HSE06 gives a Lu self-interstitial (Lu_i) in lutetium aluminum oxide (Lu3AlO6) in Cmc21, No. 36 a (3+/+) charge transition level above the VBM of 4.00 eV, a (3+/+) charge transition level below the CBM of 1.79 eV, a (+/0) charge transition level above the VBM of 5.51 eV, a (+/0) charge transition level below the CBM of 0.28 eV, a (0/2-) charge transition level above the VBM of 5.63 eV and a (0/2-) charge transition level below the CBM of 0.16 eV.

r2SCAN with HSE06 band edges gives a Mg self-interstitial (Mg_i) in magnesium mercury sulfide (Mg3HgS4) in Pmn21, No. 31 (remark: further charges may be stable) a (2+/0) charge transition level above the VBM of 2.03 eV and a (2+/0) charge transition level below the CBM of 1.19 eV.

PBE0 predicts that the Sc-Hf pair (Sc_Zr–Hf_Zr) in monoclinic zirconium(IV) oxide in P21/c, No. 14 has a (2+/0) charge transition level above the VBM of 0.62 eV and a (0/-) charge transition level above the VBM of 0.96 eV.

HSE06 gives Al on the N site (Al_N) in scandium aluminum nitride (ScAlN2) in Pmc21, No. 26 (position 2a, x/a = 0, y/b = 0.18, z/c = 0.56) (remark: further charges may be stable) a (0/-) charge transition level above the VBM of 3.27 eV, a (0/-) charge transition level below the CBM of 0.96 eV, a (-/2-) charge transition level above the VBM of 3.56 eV and a (-/2-) charge transition level below the CBM of 0.67 eV.

PBE0 predicts that Mg on Al's site next to Si on Al's site in θ-Al2O3 in C2/m has a (+/0) charge transition level above the VBM of 0.55 eV and a (0/2-) charge transition level above the VBM of 6.91 eV.

r2SCAN+rVV10 with HSE06 band edges gives a missing Te atom (v_Te) in magnesium cadmium telluride (MgCd4Te5) in I-4m2, No. 119 (2c site (0, 0.5, 0.25)) (remark: further charges may be stable) a (2+/0) charge transition level above the VBM of 0.88 eV, a (2+/0) charge transition level below the CBM of 0.98 eV, a (0/2-) charge transition level above the VBM of 1.61 eV and a (0/2-) charge transition level below the CBM of 0.25 eV.

r2SCAN with HSE06 band edges predicts that an O self-interstitial (O_i) in yttrium scandium oxide (Y3ScO6) in R-3, No. 148 has a (+/0) charge transition level above the VBM of 0.90 eV, a (+/0) charge transition level below the CBM of 5.32 eV, a (0/2-) charge transition level above the VBM of 2.43 eV and a (0/2-) charge transition level below the CBM of 3.78 eV.

HSE06 predicts that a Sr dopant on an Ag site (Sr_Ag) in yttrium silver telluride (YAgTe2) in P-421m, No. 113 has a (+/0) charge transition level above the VBM of 1.43 eV and a (+/0) charge transition level below the CBM of 0.02 eV.

r2SCAN+rVV10 with HSE06 band edges predicts that N on Te's site in Cu2InAlTe4 in I-4 has a (0/-) charge transition level above the VBM of 0.05 eV and a (0/-) charge transition level below the CBM of 1.50 eV.

HSE06 gives a missing Cu atom (v_Cu) in copper gallium aluminum selenide (Cu2GaAlSe4) in I-42m, No. 121 a (0/-) charge transition level above the VBM of 0.08 eV and a (0/-) charge transition level below the CBM of 1.29 eV.

r2SCAN+rVV10 with HSE06 band edges gives Te vacancy in CaTe2 in Pa-3 (remark: further charges may be stable) a (2+/0) charge transition level above the VBM of 0.07 eV and a (2+/0) charge transition level below the CBM of 2.51 eV.

HSE06 predicts that a Sn dopant on a Bi site (Sn_Bi) in Ca-Ag-Bi compound CaAgBi in P63mc, No. 186 has a (0/-) charge transition level above the VBM of 0.00 eV and a (0/-) charge transition level below the CBM of 0.13 eV.

DD-RSH-CAM gives a Cl dopant on an O site (Cl_O) in kotoite (trimagnesium diborate) (8h position, fractional coordinates 0.2, 0.7, 0.36) a (+/-) charge transition level above the VBM of 6.80 eV and a (+/-) charge transition level below the CBM of 2.90 eV.

r2SCAN with HSE06 band edges gives a H interstitial (H_i) in Ag6W3O8(TeO3)4 in C2/c, No. 15 a (+/-) charge transition level above the VBM of 2.79 eV and a (+/-) charge transition level below the CBM of 1.10 eV.

DD-RSH-CAM predicts that a missing S atom (v_S) in Tl2SiS3 in P-1, No. 2 (2i site at (0.13, 0.51, 0.23)) (remark: further charges may be stable) has a (2+/0) charge transition level above the VBM of 1.05 eV, a (2+/0) charge transition level below the CBM of 1.87 eV, a (0/2-) charge transition level above the VBM of 2.69 eV and a (0/2-) charge transition level below the CBM of 0.23 eV.

HSE06 gives Mg on the Ti site (Mg_Ti) in tetragonal dimagnesium titanate (remark: further charges may be stable) a (0/2-) charge transition level above the VBM of 1.67 eV and a (0/2-) charge transition level below the CBM of 3.56 eV.

DD-RSH-CAM gives a missing S atom (v_S) in BaS3 (barium trisulfide) in P-421m, No. 113 (on the 4e position, fractional coordinates 0.18, 0.68, 0.48) (remark: further charges may be stable) a (+/0) charge transition level above the VBM of 0.46 eV and a (+/0) charge transition level below the CBM of 2.47 eV.

HSE06 predicts that a missing S atom (v_S) in La4Si2O7S3 in I41/amd, No. 141 (position 4a, x/a = 0, y/b = 0.75, z/c = 0.12) (remark: further charges may be stable) has a (2+/+) charge transition level above the VBM of 2.65 eV, a (2+/+) charge transition level below the CBM of 1.09 eV, a (+/0) charge transition level above the VBM of 3.42 eV and a (+/0) charge transition level below the CBM of 0.32 eV.

DD-RSH-CAM gives a H interstitial (H_i) in strontium copper oxide (SrCu2O2) in I41/amd, No. 141 a (+/0) charge transition level above the VBM of 2.43 eV, a (+/0) charge transition level below the CBM of 1.77 eV, a (0/-) charge transition level above the VBM of 2.70 eV and a (0/-) charge transition level below the CBM of 1.49 eV.

DD-RSH-CAM gives a Li dopant on a Hg site (Li_Hg) in Hg2P2O7·2H2O in P-1, No. 2 (2i site at (0.19, 0.23, 0.02)) (remark: further charges may be stable) a (0/-) charge transition level above the VBM of 2.13 eV and a (0/-) charge transition level below the CBM of 3.76 eV.

r2SCAN with HSE06 band edges gives Ru on C's site in 4H-SiC in P63mc (site 2a at 0 0 0.19) a (0/-) charge transition level above the VBM of 2.95 eV, a (0/-) charge transition level below the CBM of 0.19 eV, a (-/2-) charge transition level above the VBM of 3.05 eV and a (-/2-) charge transition level below the CBM of 0.09 eV.

HSE06 gives Se on the Zn site (Se_Zn) in Zn2TeSe in R3m, No. 160 (position 3a, x/a = 0, y/b = 0, z/c = 0) a (2+/+) charge transition level above the VBM of 0.04 eV, a (2+/+) charge transition level below the CBM of 1.51 eV, a (+/0) charge transition level above the VBM of 0.29 eV, a (+/0) charge transition level below the CBM of 1.26 eV, a (0/2-) charge transition level above the VBM of 1.11 eV and a (0/2-) charge transition level below the CBM of 0.44 eV.

HSE06 predicts that a missing Te atom (v_Te) in sodium neodymium scandium telluride (Na3NdSc2Te6) in C2/m, No. 12 (Wyckoff position 8j (0.25, 0.18, 0.27)) (remark: further charges may be stable; 4f levels left out) has a (2+/+) charge transition level above the VBM of 1.40 eV, a (2+/+) charge transition level below the CBM of 0.12 eV, a (+/0) charge transition level above the VBM of 1.49 eV and a (+/0) charge transition level below the CBM of 0.03 eV.

Experiment gives CdSe (P63mc) a defect level above the valence band of 1.69 eV (for Ti, donor (0/+), substitutional on cation site). r2SCAN+rVV10 with HSE06 band edges gives Ti on Cd's site in wurtzite CdSe in P63mc a (2+/+) charge transition level above the VBM of 0.76 eV, a (2+/+) charge transition level below the CBM of 0.82 eV, a (+/0) charge transition level above the VBM of 1.50 eV and a (+/0) charge transition level below the CBM of 0.09 eV.

HSE06 gives a Cu interstitial (Cu_i) in amorphous Hf–Si–O (16.7 at.% Hf, 16.7 at.% Si and 66.7 at.% O) (averaged over sites) (remark: this method failed its lab check; a learned potential made the glass) a (+/-) charge transition level above the VBM of 4.49 eV and a (+/-) charge transition level below the CBM of 1.44 eV.

DD-RSH-CAM gives a missing O atom (v_O) in K2NiF4-type dibarium stannate (on the 4e position, fractional coordinates 0, 0, 0.16) (remark: further charges may be stable) a (2+/+) charge transition level above the VBM of 3.49 eV, a (2+/+) charge transition level below the CBM of 2.24 eV, a (+/0) charge transition level above the VBM of 3.76 eV and a (+/0) charge transition level below the CBM of 1.97 eV.

DD-RSH-CAM predicts that a missing Te atom (v_Te) in potassium sodium telluride (KNaTe) in Pnma, No. 62 (remark: further charges may be stable) has a (2+/+) charge transition level above the VBM of 1.69 eV, a (2+/+) charge transition level below the CBM of 2.11 eV, a (+/0) charge transition level above the VBM of 2.60 eV and a (+/0) charge transition level below the CBM of 1.19 eV.

r2SCAN+rVV10 with HSE06 band edges gives Nd on Mo's site in MoS2 in P63/mmc (remark: further charges may be stable; The perfect crystal gains by a distortion that a defect or a carrier set off in another calculation, so it is probably unstable at 0 K, and these numbers are for the undistorted form; 4f levels left out) a (0/-) charge transition level above the VBM of 0.49 eV and a (0/-) charge transition level below the CBM of 1.25 eV.

PBE0 gives Na on Zn's site next to S on O's site in wurtzite ZnO in P63mc (remark: Na_Zn–S_O(+5) can rearrange into a lower defect; the host may rearrange around Na_Zn–S_O(+5); Na_Zn–S_O(+5) may not be converged) a (5+/3+) charge transition level above the VBM of 0.98 eV.

PBE0 gives Zr on Hf's site in HfO2 in Pca21 a (0/-) charge transition level above the VBM of 6.08 eV.

r2SCAN with HSE06 band edges predicts that a H interstitial (H_i) in strontium gallium oxide (Sr3Ga2O6) in I4/mmm, No. 139 has a (+/-) charge transition level above the VBM of 1.98 eV and a (+/-) charge transition level below the CBM of 0.87 eV.

r2SCAN with HSE06 band edges predicts that a H interstitial (H_i) in titanite-type CaAlSiO4F has a (+/-) charge transition level above the VBM of 4.66 eV and a (+/-) charge transition level below the CBM of 2.61 eV.